crystal & symmetry & functional & result \\
\hline
C$_{8}$H$_{12}$Br$_{2}$O & No. 2 & r²SCAN+rVV10 & elastic constant (C45) -0.7 GPa; elastic constant (C46) -1.2 GPa; elastic constant (C56) -1.1 GPa \\
Mn1 S5 Sr2 Zr1 & No. 36 & r²SCAN and PBEsol+U & elastic constant (C44) 26.8 GPa; elastic constant (C55) 29.1 GPa; elastic constant (C66) 31.3 GPa \\
Pd9 Zn1 Zr2 & No. 123 & DFT-r2SCAN & elastic constant (C11) 238 GPa; elastic constant (C12) 148 GPa; elastic constant (C13) 147 GPa; elastic constant (C33) 226 GPa; elastic constant (C44) 96.6 GPa; elastic constant (C66) 87.8 GPa \\
As2 Cr1 Ru1 & No. 31 & DFT-r2SCAN & elastic constant (C11) 197 GPa; elastic constant (C12) 101 GPa; elastic constant (C13) 91.8 GPa; elastic constant (C22) 267 GPa; elastic constant (C23) 97.1 GPa; elastic constant (C33) 224 GPa \\
C12H16O2 & P-1 & r²SCAN+rVV10 & elastic constant (C44) 6.3 GPa; elastic constant (C55) 4.8 GPa; elastic constant (C66) 9.1 GPa; elastic constant (C14) 0.4 GPa; elastic constant (C15) -0.3 GPa; elastic constant (C16) 0.1 GPa \\
Cr8O21 & P-1 & r²SCAN+U & elastic constant (C24) -1.1 GPa; elastic constant (C25) 1.8 GPa; elastic constant (C26) 6.1 GPa; elastic constant (C34) -3.2 GPa; elastic constant (C35) -0.3 GPa; elastic constant (C36) -1.7 GPa \\
Co1 H10 N4 O8 S2 & No. 2 & r²SCAN+U+rVV10 & elastic constant (C44) 11.2 GPa; elastic constant (C55) 19.9 GPa; elastic constant (C66) 36.5 GPa; elastic constant (C14) -1.8 GPa; elastic constant (C15) 1.3 GPa; elastic constant (C16) -10.9 GPa \\
Ba2 Ca1 O4 Sr1 & No. 10 & DFT-r2SCAN & elastic constant (C11) 144 GPa; elastic constant (C12) 55.1 GPa; elastic constant (C13) 55.2 GPa; elastic constant (C22) 141 GPa; elastic constant (C23) 56.3 GPa; elastic constant (C33) 157 GPa \\
InNb3O9 & P21 & DFT-r2SCAN & elastic constant (C11) 213 GPa; elastic constant (C12) 49.1 GPa; elastic constant (C13) 58.3 GPa; elastic constant (C22) 200 GPa; elastic constant (C23) 24.3 GPa; elastic constant (C33) 175 GPa \\
Ge2 Ir1 Zr6 & No. 189 & DFT-r2SCAN & elastic constant (C11) 203 GPa; elastic constant (C12) 85.8 GPa; elastic constant (C13) 105 GPa; elastic constant (C33) 162 GPa; elastic constant (C44) 71.9 GPa \\
Bi4 Co1 Fe3 O12 & No. 1 & r²SCAN+U & elastic constant (C11) 167 GPa; elastic constant (C12) 71.4 GPa; elastic constant (C13) 64.0 GPa; elastic constant (C22) 209 GPa; elastic constant (C23) 84.6 GPa; elastic constant (C33) 230 GPa \\
perovskite NdRhO$_{3}$ & - & DFT-r2SCAN & elastic constant (C44) 47.7 GPa; elastic constant (C55) 118 GPa; elastic constant (C66) 80.9 GPa \\